Calculated properties

Formula, Symmetry, Method, Remark, Result
cubic TiW(110) [bcc (110)] contact on tetragonal Cu₂HgGeS₄(110), -, r²SCAN+rVV10 with HSE06 band edges, this method failed a lab check: a barrier's change between two metals on one substrate, φBn 0.266 eV; φBp 0.817 eV
Ti₂PdNiSi₄, Pm, PET-OMat-S (machine-learned potential), -, atomic volume 14.4 Å³ per atom
Hf5CN4, R-3m, r²SCAN, -, unscreened plasma energy of the conduction electrons 7.56 eV; lowest bare plasma energy over all polarisations 6.89 eV; lowest plasmon energy 19.24 eV; plasmonic FOM (−Re ε/Im ε) at 633 nm 6.6; αs (opaque sample) 17 %; luminous transmittance T_lum for a 10 nm thin film 71 %
Ca₂Cu₃Si, P6₃/mmc, r²SCAN, -, reflectance at 450 nm 55 %; reflectance at 550 nm 49 %; reflectance at 633 nm 50 %; reflectance at 650 nm 53 %
Ca3Al3TaSi2O14, P321, r²SCAN, -, position of the strongest infrared absorption band 720 cm⁻¹; band strength A of the most intense IR absorption 2373 km/mol; IR intensity summed over all modes 17487 km/mol; highest longitudinal-optic (LO) polar mode frequency 1054 cm⁻¹
Ti₂V₂Rh, I4/mmm, r²SCAN, -, Fermi-level density of states 0.84 per eV per atom
K₃AgTe₄, Immm, r²SCAN+rVV10, -, calculated band gap 0.00 eV
cubic HfRu(110)/ε-GaSe(0001), -, r²SCAN+rVV10, this method failed a lab check: work of separation, ideal work of separation (W_sep) 1.08 J m⁻²